DFT results

TaMnSi (Amm2, orthorhombic); r2SCAN; cell volume per atom: 14.0 Å³ per atom